First-principles data

| Compound | Space group | Case | Method | Remark | top zone-centre optical mode [cm⁻¹] |
|---|---|---|---|---|---|
| CaRh2Al2 | P4/nmm | - | PBEsol | without LO-TO splitting | 358 |
| Se2S | C2 | +0.5% (010) biaxial strain | r2SCAN+D3(BJ) | doubtful: it relaxed to a cell whose proportions differ from the given one's by over 8%; without LO-TO splitting | 334 |